First-principles data

IrPtSi₂ in Pmn2₁ was studied in PBE, where its unit cell volume equals 119.0 Å³, its number of formula units Z equals 2 and its volume per atom equals 14.87 Å³.
Within r2SCAN, Ca₂Mg₃Y in P4/mmm is found to have a volume of the conventional unit cell of 180.2 Å³ and a number of atoms in the cell of 6.
FeHfO₆Sr₂ in C2/m was studied in r²SCAN+rVV10, where its cell volume equals 247.4 Å³, its number of formula units Z equals 2 and its volume per atom equals 12.37 Å³.
Co3Fe in Pm-3m was studied in PBEsol, where its cell volume (4 atoms) equals 42.39 Å³.